DFT (PBE) run on tetragonal Pb2F2ClBr [No. 99] finished: volume of the unit cell (6 atoms) = 134.7 Å³
DFT (PBE) run on cubic La3Sn [No. 221] finished: volume of the unit cell (4 atoms) = 128.4 Å³